Calculated properties

Calculations on half-Heusler ZrRhBi with HSE06+SOC yield a undoped conductivity over relaxation time (600 K) of 7.1e-05 ×10¹⁸ per Ω m s and a undoped conductivity over relaxation time (900 K) of 0.0073 ×10¹⁸ per Ω m s.

Calculations on LuCoC₂ [Amm2] with r2SCAN+D4 yield a formation energy of -0.38 eV/atom.

With r2SCAN+U, we obtain for CaNiSnO(PO₄)₂ [Pnma] a field gradient Vzz (Ca) of 2.49 ×10²¹ V/m², a field gradient's asymmetry (Ca) of 0.83, a quadrupole coupling size (Ca) of 2.45 MHz, a highest NQR line (Ca) of 0.486 MHz, a field gradient Vzz (Ni) of 5.08 ×10²¹ V/m² and a field gradient's asymmetry (Ni) of 0.53.

Calculations on YPd₂Au₅ [Pbam] with DFT (r2SCAN) yield a states at the Fermi level of 0.26 per eV per atom.

Calculations on SrAl₂Se₄ [Cccm] (evaluated at temperature T = 300 K) with r2SCAN+rVV10 yield a lattice thermal conductivity within one 100 nm grain (a) of 3.1 W/(m K), a lattice thermal conductivity within one 100 nm grain (b) of 1.5 W/(m K) and a lattice thermal conductivity within one 100 nm grain (c) of 1.2 W/(m K).

With DFT (r2SCAN), we obtain for CaIn2Te4 [I4/m] (remark: without LO-TO splitting) a highest zone-center phonon of 192 cm-1.

With r2SCAN+rVV10, we obtain for Ba2CuAsO [P21/m] an electron density of states mass of 1.9 m_e, an effective density of conduction states at 300 K of 6.7e+19 per cm³, a distance to the next conduction band of 0.00 eV, a hole mass of 0.48 m_e, a hole density of states mass of 1.3 m_e and an effective density of valence states at 300 K of 3.6e+19 per cm³.

Calculations on holes in SbAsSe₃ [P2₁/m] with HSE06+SOC yield a highest power factor over relaxation time (300 K) of 18 ×10¹⁰ W/(m K² s), a highest power factor over relaxation time (600 K) of 33 ×10¹⁰ W/(m K² s) and a highest power factor over relaxation time (900 K) of 43 ×10¹⁰ W/(m K² s).

With hybrid DFT (HSE06), we obtain for BaLa2F8 [C2/m] a theoretical least direct gap of 9.10 eV and a theoretical band gap with spin-orbit coupling of 9.02 eV.

Calculations on Ag₆BiCl₁₂ [R-3] with r2SCAN+rVV10 yield a nearest neighbours (Ag–Cl) of 2.53 Å and a nearest neighbours (Bi–Cl) of 2.68 Å.

Calculations on LiCr2Mo3O12 [P21/c] with r2SCAN+U yield a density of 3.75 g/cm³ and an energy above competing phases of 68 meV/atom.

With r2SCAN+U, we obtain for TlV4O8 [Cm] a volume of 11.4 Å³/atom.